formula & symmetry & case & method & remark & highest zone-center phonon [cm⁻¹] \\
\hline
Au5Ag & #189 & +2.25% [0001]/[11-20] shear strain & GGA-PBEsol & without LO-TO splitting & 156 \\
Ba2CuAu & P63/mmc & +1.5% uniaxial strain along [1-100] & GGA-PBEsol & without LO-TO splitting & 146 \\
Sr3PbSe4 & #123 & ε_biax = +1% in the (001) plane & GGA-PBEsol & without LO-TO splitting & 158 \\
Mg2ScWO6 & P1 & - & r²SCAN+U & without LO-TO splitting & 792 \\